Computed values

We ran HSE06 with spin–orbit coupling on In0.25Ga0.75As/Al0.375Ga0.625As0.875Sb0.125 on GaAs(001) and found that its electron barrier from the first layer into the second is 0.551 eV, its hole barrier from the first layer into the second is 0.0335 eV, its computed first layer's gap is 0.950 eV and its computed second layer's gap is 1.53 eV.
We ran HSE06 with spin–orbit coupling on the In$_{x}$Al$_{1-x}$P (x = 0.75)/InAs$_{1-x}$P$_{x}$ (x = 0.125) interface, strained to InP (001) and found that its electron barrier from the first layer into the second is -0.741 eV, its hole barrier from the first layer into the second is -0.571 eV, its computed first layer's gap is 1.759 eV and its computed second layer's gap is 0.447 eV.
We ran HSE06 with spin–orbit coupling on the In$_{x}$Ga$_{1-x}$As (x = 0.375)/In$_{0.25}$Al$_{0.75}$As$_{0.875}$Sb$_{0.125}$ interface, strained to In$_{0.375}$Ga$_{0.625}$As (001) and found that its electron barrier from the first layer into the second is 0.776 eV, its hole barrier from the first layer into the second is 0.221 eV, its computed first layer's gap is 0.743 eV and its computed second layer's gap is 1.74 eV.
When the zinc sulfide/zinc selenide interface, strained to ZnS$_{0.75}$Se$_{0.25}$ (110) is calculated with HSE06 with spin–orbit coupling, the electron barrier from the first layer into the second is -0.0487 eV, the hole barrier from the first layer into the second is -0.891 eV, the computed first layer's gap is 3.24 eV and the computed second layer's gap is 2.30 eV.
We ran HSE06 with spin–orbit coupling on Mg0.25Zn0.75O/Mg0.0625Cd0.0625Zn0.875O on GaN(0001) and found that its electron barrier from the first layer into the second is -0.449 eV, its computed first layer's gap is 3.02 eV and its computed second layer's gap is 2.41 eV.
When the InP$_{1-x}$Sb$_{x}$ (x = 0.875)/In$_{0.4375}$Al$_{0.5625}$As$_{0.125}$Sb$_{0.875}$ interface, strained to InP$_{0.25}$Sb$_{0.75}$ (001) is calculated with HSE06 with spin–orbit coupling, the electron barrier from the first layer into the second is 0.554 eV and the computed second layer's gap is 0.872 eV.
We ran HSE06 with spin–orbit coupling on the Cd$_{0.75}$Mg$_{0.25}$S$_{0.375}$Se$_{0.625}$/Cd$_{0.6875}$Mg$_{0.3125}$S$_{0.25}$Se$_{0.75}$ interface, strained to InP (001) and found that its electron barrier from the first layer into the second is 0.052 eV, its hole barrier from the first layer into the second is -0.017 eV, its computed first layer's gap is 2.023 eV and its computed second layer's gap is 2.059 eV.